Simulation summary

* As3SiTe4Y8 [R-3m]: r2SCAN+rVV10 density of states at the Fermi level 0.34 per eV per atom
* cesium copper manganese chloride Cs3Cu2MnCl9 [P-3m1]: r2SCAN+U+rVV10 density of states at the Fermi level 0.16 per eV per atom
* rubidium chromium fluoride RbCr3F9 [P6/mmm]: r2SCAN+U density of states at the Fermi level 0.10 per eV per atom
* Ca5Cu4 intermetallic [P21/c]: r2SCAN meta-GGA density of states at the Fermi level 0.50 per eV per atom
* Ti3RhPdIn3 intermetallic [P-6]: r2SCAN meta-GGA density of states at the Fermi level 0.72 per eV per atom
* Mg5Ir3 intermetallic [Cmmm]: r2SCAN meta-GGA density of states at the Fermi level 0.25 per eV per atom
* CaMgAg4 [F-43m]: r2SCAN meta-GGA density of states at the Fermi level 0.47 per eV per atom
* zirconium vanadium phosphide ZrV2P [Cmcm]: r2SCAN meta-GGA density of states at the Fermi level 0.46 per eV per atom
* strontium lanthanum indium nitride SrLa2InN [P4/mmm]: r2SCAN+rVV10 density of states at the Fermi level 0.47 per eV per atom
* niobium molybdenum telluride Nb3MoTe8 [Pm]: r2SCAN+rVV10 density of states at the Fermi level 0.23 per eV per atom
* barium gold arsenide Ba2Au3As [Fmmm]: r2SCAN meta-GGA density of states at the Fermi level 0.31 per eV per atom
* La6IrPd5 [Immm]: r2SCAN meta-GGA density of states at the Fermi level 0.70 per eV per atom
* NbWS4 [Pm]: r2SCAN+rVV10 density of states at the Fermi level 0.36 per eV per atom
* La6Ni2Ir intermetallic [P21/c]: r2SCAN meta-GGA density of states at the Fermi level 0.91 per eV per atom
* Sc11Pt4Ga9 [Cmmm]: r2SCAN meta-GGA density of states at the Fermi level 0.43 per eV per atom
* titanium silver nitride Ti2AgN [Cmcm]: r2SCAN meta-GGA density of states at the Fermi level 0.45 per eV per atom
* La2PtAuZn4 intermetallic [Amm2]: r2SCAN meta-GGA density of states at the Fermi level 0.50 per eV per atom
* Ca4PdAg intermetallic [P4/mcc]: r2SCAN meta-GGA density of states at the Fermi level 0.63 per eV per atom
* Mg2PtZn intermetallic [Pmmn]: r2SCAN meta-GGA density of states at the Fermi level 0.35 per eV per atom
* Y2Rh5Zn2Ga intermetallic [P4/mbm]: r2SCAN meta-GGA density of states at the Fermi level 0.53 per eV per atom
* Mg14AlBi intermetallic [Amm2]: r2SCAN meta-GGA density of states at the Fermi level 0.34 per eV per atom
* strontium platinum gallium arsenide Sr2Pt4GaAs3 [P-4m2]: r2SCAN meta-GGA density of states at the Fermi level 0.54 per eV per atom
* BaSr2Cd4 intermetallic [Immm]: r2SCAN meta-GGA density of states at the Fermi level 0.89 per eV per atom
* Ba2Au5Al5 [Amm2]: r2SCAN meta-GGA density of states at the Fermi level 0.31 per eV per atom
* zirconium silver nitride Zr3AgN [Pm-3m]: r2SCAN meta-GGA density of states at the Fermi level 0.51 per eV per atom
* niobium copper silicide Nb5Cu4Si4 [I4/m]: r2SCAN meta-GGA density of states at the Fermi level 0.28 per eV per atom
* Ni2Cu3Ga8 [Cmmm]: r2SCAN meta-GGA density of states at the Fermi level 0.28 per eV per atom
* Ag2Cr2RhS6 [C2/m]: r2SCAN meta-GGA density of states at the Fermi level 0.13 per eV per atom
* Au2P2S6 [C2/m]: r2SCAN+rVV10 density of states at the Fermi level 0.13 per eV per atom
* Ni8Si2As [C2/m]: r2SCAN meta-GGA density of states at the Fermi level 0.58 per eV per atom
* B2CLaPt2 [I4/mmm]: r2SCAN meta-GGA density of states at the Fermi level 0.34 per eV per atom
* ZrNi9Zn2 [R-3m]: r2SCAN meta-GGA density of states at the Fermi level 0.78 per eV per atom